Computed values

- cubic HfMnCoRh (space group F-43m), uniaxial strain ε = +1% along [001]: rMS-RPBEl theoretical bandgap 0.00 eV